DFT results

r2SCAN + spin-orbit coupling gives BaPd(SO4)2 (space group C2/m, no. 12) (remark: The undoped crystal's own electrons and holes change the coefficient by 10 μV/K or more up to 10¹⁸ per cm³ at 900 K, and the second set's often at heavier doping and lower temperature too. Those values hang on the gap, and on giving electrons and holes the same relaxation time. r2SCAN usually makes a gap too narrow. HSE06 gives these bands a gap of 3.32 eV; The holes are so heavy that they may hop rather than move in bands, which the calculation assumes) a undoped Seebeck coefficient (best conducting, 900 K) of -502 μV/K, a undoped Seebeck coefficient (second, 900 K) of 210 μV/K and a undoped Seebeck coefficient (third, 900 K) of 508 μV/K.
HSE06 + spin-orbit coupling gives BaAsF (space group Cmcm, no. 63) a undoped Seebeck coefficient (300 K) of -1 μV/K, a undoped Seebeck coefficient (600 K) of 0 μV/K and a undoped Seebeck coefficient (900 K) of 0 μV/K.